## Ca₃SiO (Imma)
DFT-PBEsol results
unit-cell volume (Z = 4): 406.4 Å³